Simulation summary

formula  space group  functional  result
LaYO3(110) [Pnma]/MoTe2(0001) [P63/mmc] interface  -  r2SCAN+rVV10  work of separation 0.348 J/m²; shortest distance across 3.32 Å; interface dipole -0.777 eV
TiPd2Au2  C2/m, no. 12  r2SCAN meta-GGA  bulk modulus 177 GPa